Simulation summary

| Compound | Symmetry | Functional | Remark | Result |
|---|---|---|---|---|
| monoclinic Hf2ZrMoC4 | C2/m | PET-OMat-S (machine-learned potential) | - | volume of the unit cell 192.0 Å³; number of formula units Z 2; volume per atom 12.00 Å³ |
| monoclinic Na2CdGe2Se6 | Cc | revTPSS | - | volume of the conventional unit cell 1237 Å³; number of formula units Z 4; volume per atom 28.12 Å³ |
| NaCl-type NpP | - | DFT-PBEsol | - | cell volume V 168.2 Å³; number of formula units Z 4 |
| monoclinic LiCrSi2O6 | C2/c | r2SCAN+U+rVV10 | - | volume of the conventional unit cell (Z = 4) 404.4 Å³; volume per atom 10.11 Å³ |
| Ti2Se | P63/mmc | LAK | - | conventional cell volume 109.2 Å³; number of formula units Z 2 |
| orthorhombic Cd3STe2 | Imm2 | PET-MAD-S 1.6 (machine-learned potential) | - | volume of the conventional unit cell (12 atoms) 379.5 Å³ |
| rhombohedral HfOS | R-3m | DFT-r2SCAN | - | unit cell volume (hexagonal axes, 18 atoms) 311.2 Å³; volume per atom 17.29 Å³ |
| rhombohedral Ir3Zn4 | R-3m | DFT-r2SCAN | - | volume of the conventional unit cell (hexagonal axes) 310.8 Å³; number of formula units Z 3 |
| B2 AlCo | Pm-3m | DFT-PBE | - | unit cell volume (Z = 1) 23.19 Å³ |
| orthorhombic Lu2PdSi3 | Pmm2 | DFT-r2SCAN | - | volume of the conventional unit cell (Z = 1) 110.1 Å³ |
| tetragonal Ba4Hf3SnO12 | P4/mmm | DFT-r2SCAN | - | unit cell volume (20 atoms) 289.2 Å³ |
| orthorhombic Ba5Bi6 | Fdd2 | r2SCAN+rVV10 | - | conventional cell volume 3745 Å³; number of atoms in the cell 88; volume per atom 42.56 Å³ |
| tetragonal EuNd2S4 | I-42d | PBE+U | - | volume of the conventional unit cell 650.7 Å³; number of formula units Z 4 |
| trigonal InGa3N4 | P3m1 | TPSS | - | cell volume (8 atoms) 101.2 Å³ |
| BaHfTe3 | Pnma | DFT-r2SCAN | - | unit cell volume (Z = 4) 681.0 Å³; volume per atom 34.05 Å³ |
| Cu7TiV8O32 | P1 | r2SCAN+U+rVV10 | - | cell volume (48 atoms) 511.7 Å³ |
| rhombohedral V3MoO6 | R3 | r2SCAN+U+rVV10 | - | conventional cell volume (hexagonal axes) 315.6 Å³; number of atoms in the cell 30 |
| FeCuBC | Amm2 | PET-OMat-S (machine-learned potential) | not the ground state | unit cell volume 67.74 Å³; number of atoms in the cell 8; volume per atom 8.468 Å³ |
| monoclinic RbNaZnTe2 | C2/c | DFT-r2SCAN | - | cell volume 710.4 Å³; number of formula units Z 4 |
| orthorhombic Pb3ZnSSe3 | Amm2 | PET-OMAD-S (machine-learned potential) | - | unit cell volume 431.1 Å³; number of formula units Z 2 |
| trigonal Ge4Te5 | P-3m1 | r2SCAN+D4 | - | cell volume V (9 atoms) 246.4 Å³ |
| cubic Ba2MgSeO6 | Fm-3m | OFR2 | - | cell volume 499.9 Å³; number of formula units Z 4; volume per atom 12.50 Å³ |
| tetragonal LaYLu2O6 | P4/mmm | DFT-r2SCAN | - | volume of the conventional unit cell (10 atoms) 147.3 Å³ |
| trigonal Tl3ClBr2 | P-3m1 | DFT-HSE06 | - | cell volume V 223.2 Å³; number of atoms in the cell 6 |
| Pb4SSeTe2 | C2 | GFN1-xTB (tight binding) | - | volume of the unit cell 891.0 Å³; number of formula units Z 4 |
| cubic Fe4N | P-43m | PET-OMat-S (machine-learned potential) | - | conventional cell volume (Z = 1) 54.72 Å³ |
| monoclinic LaNiAl | C2/m | r2SCAN+rVV10 | - | cell volume V (Z = 4) 247.2 Å³; volume per atom 20.60 Å³ |
| hexagonal Sc3Pd2Al3Si | P-62m | DFT (LDA) | - | unit cell volume 151.2 Å³; number of atoms in the cell 9 |
| tetragonal Al2SSe2 | I41md | MACE-MPA-0+D3(BJ) (machine-learned potential) | - | unit-cell volume (Z = 4) 524.2 Å³ |
| RbCrSe2 | R3m | DFT-HSE06 | - | unit cell volume (hexagonal axes, 12 atoms) 321.5 Å³ |
| orthorhombic ZrTiSi2 | Pmc21 | PET-OMat-S (machine-learned potential) | - | cell volume V 131.7 Å³; number of formula units Z 2; volume per atom 16.46 Å³ |
| tetragonal HgSn2ZnO4 | P4mm | optB88-vdW | - | volume of the conventional unit cell 144.2 Å³; number of formula units Z 1 |